DFT results

Formula & Symmetry & Case & lab value & Functional & Result \\
\hline
Cd2PbSSe2 & P-3m1 & - & - & DFT-PBEsol & lowest q = 0 optical phonon frequency ν_opt (minus sign if imaginary) 56.96 cm^-1; direction-averaged CLTE at 300 K 19.87 ppm/K; CTE perpendicular to c at 300 K 18.65 ppm/K; linear thermal expansion coefficient parallel to the c axis at 300 K 22.30 ppm/K; mode-averaged Grüneisen parameter at T = 300 K 2.357; constant-pressure heat capacity at 300 K 152.04 J/(mol K) \\
ordered AlAs0.25Sb0.75 & P-4m2 & - & - & DFT-r2SCAN & lowest q = 0 optical phonon frequency ν_opt (minus sign if imaginary) 63.34 cm^-1; direction-averaged CLTE at 300 K 4.682 ppm/K; mode-averaged Grüneisen parameter at T = 300 K 0.623; constant-pressure heat capacity at 300 K 45.26 J/(mol K); third-law entropy at 298.15 K 61.74 J/(mol K) \\
TaRu2Ti & Fm-3m & - & - & PET-OMAD-S (machine-learned potential) & lowest q = 0 optical phonon frequency ν_opt (minus sign if imaginary) 170.6 cm^-1; direction-averaged CLTE at 300 K 7.232 ppm/K; mode-averaged Grüneisen parameter at T = 300 K 1.909; constant-pressure heat capacity at 300 K 95.16 J/(mol K); third-law entropy at 298.15 K 128.40 J/(mol K) \\
Ti-Al compound TiAl4 & I4/mmm & - & - & DFT-PBEsol & lowest q = 0 optical phonon frequency ν_opt (minus sign if imaginary) 88.44 cm^-1; direction-averaged CLTE at 300 K 14.37 ppm/K; mode-averaged Grüneisen parameter at T = 300 K 1.746; constant-pressure heat capacity at 300 K 116.70 J/(mol K); third-law entropy at 298.15 K 127.50 J/(mol K) \\
Nb2Hf2C3N & Pmmm & - & - & DFT-r2SCAN & lowest q = 0 optical phonon frequency ν_opt (minus sign if imaginary) 125.6 cm^-1; direction-averaged CLTE at 300 K 5.947 ppm/K; mode-averaged Grüneisen parameter at T = 300 K 1.834; constant-pressure heat capacity at 300 K 153.76 J/(mol K); third-law entropy at 298.15 K 158.80 J/(mol K) \\
scandium yttrium nitride (Sc5YN6) & Pmmm & - & - & PET-OMAD-S (machine-learned potential) & lowest q = 0 optical phonon frequency ν_opt (minus sign if imaginary) 142.7 cm^-1; direction-averaged CLTE at 300 K 8.387 ppm/K; mode-averaged Grüneisen parameter at T = 300 K 1.781; constant-pressure heat capacity at 300 K 234.6 J/(mol K); third-law entropy at 298.15 K 200.6 J/(mol K) \\
Ru-Ir compound RuIr3 & Pmmm & - & - & DFT-r2SCAN & lowest q = 0 optical phonon frequency ν_opt (minus sign if imaginary) 134.7 cm^-1; direction-averaged CLTE at 300 K 6.575 ppm/K; mode-averaged Grüneisen parameter at T = 300 K 2.542; constant-pressure heat capacity at 300 K 99.04 J/(mol K); third-law entropy at 298.15 K 136.04 J/(mol K) \\
tantalum hydride (TaH) & Cccm & - & - & PET-OMAD-S (machine-learned potential) & lowest q = 0 optical phonon frequency ν_opt (minus sign if imaginary) 96.40 cm^-1; direction-averaged CLTE at 300 K 6.287 ppm/K; mode-averaged Grüneisen parameter at T = 300 K 1.916; constant-pressure heat capacity at 300 K 26.14 J/(mol K); third-law entropy at 298.15 K 42.28 J/(mol K) \\
SnSSe & I212121 & - & - & DFT-PBEsol & lowest q = 0 optical phonon frequency ν_opt (minus sign if imaginary) 28.98 cm^-1; direction-averaged CLTE at 300 K 13.44 ppm/K; mode-averaged Grüneisen parameter at T = 300 K 0.304; constant-pressure heat capacity at 300 K 70.17 J/(mol K); third-law entropy at 298.15 K 119.82 J/(mol K) \\
2H delafossite GaCuO2 & - & - & - & DFT-PBEsol & lowest q = 0 optical phonon frequency ν_opt (minus sign if imaginary) 54.30 cm^-1; direction-averaged CLTE at 300 K 6.741 ppm/K; CTE perpendicular to c at 300 K 9.207 ppm/K; linear thermal expansion coefficient parallel to the c axis at 300 K 1.810 ppm/K; mode-averaged Grüneisen parameter at T = 300 K 1.082; constant-pressure heat capacity at 300 K 78.20 J/(mol K) \\
AlB2N3 & Imm2 & - & - & DFT-r2SCAN & lowest q = 0 optical phonon frequency ν_opt (minus sign if imaginary) 367.7 cm^-1; direction-averaged CLTE at 300 K 2.557 ppm/K; mode-averaged Grüneisen parameter at T = 300 K 0.930; constant-pressure heat capacity at 300 K 66.66 J/(mol K); third-law entropy at 298.15 K 35.058 J/(mol K) \\
TaPd & P4/nmm & - & - & DFT-r2SCAN & lowest q = 0 optical phonon frequency ν_opt (minus sign if imaginary) 132.2 cm^-1; direction-averaged CLTE at 300 K 7.296 ppm/K; mode-averaged Grüneisen parameter at T = 300 K 1.966; constant-pressure heat capacity at 300 K 49.34 J/(mol K); third-law entropy at 298.15 K 74.66 J/(mol K) \\
Mg-Ga-Sn compound Mg4GaSn & P4/mmm & - & - & DFT-PBEsol & lowest q = 0 optical phonon frequency ν_opt (minus sign if imaginary) 91.08 cm^-1; direction-averaged CLTE at 300 K 17.71 ppm/K; mode-averaged Grüneisen parameter at T = 300 K 1.408; constant-pressure heat capacity at 300 K 145.98 J/(mol K); third-law entropy at 298.15 K 203.10 J/(mol K) \\
α-CdSO4 & Pmn21 & P = 8 GPa & CdSO4 (orthorhombic, Pmn21) at ambient pressure: heat capacity 99.6 J/(mol K), standard entropy 123 J/(mol K) (298 K) & DFT-PBEsol & lowest q = 0 optical phonon frequency ν_opt (minus sign if imaginary) 62.26 cm^-1; direction-averaged CLTE at 300 K 7.661 ppm/K; mode-averaged Grüneisen parameter at T = 300 K 1.079; constant-pressure heat capacity at 300 K 100.20 J/(mol K); third-law entropy at 298.15 K 117.30 J/(mol K) \\
CaMg3O4 & Cmmm & - & - & PET-OMAD-S (machine-learned potential) & lowest q = 0 optical phonon frequency ν_opt (minus sign if imaginary) 203.5 cm^-1; direction-averaged CLTE at 300 K 12.49 ppm/K; mode-averaged Grüneisen parameter at T = 300 K 1.674; constant-pressure heat capacity at 300 K 160.08 J/(mol K); third-law entropy at 298.15 K 130.24 J/(mol K) \\
Ga3NPAs & Imm2 & - & - & DFT-r2SCAN & lowest q = 0 optical phonon frequency ν_opt (minus sign if imaginary) 81.84 cm^-1; direction-averaged CLTE at 300 K 5.978 ppm/K; mode-averaged Grüneisen parameter at T = 300 K 0.901; constant-pressure heat capacity at 300 K 130.02 J/(mol K); third-law entropy at 298.15 K 155.52 J/(mol K) \\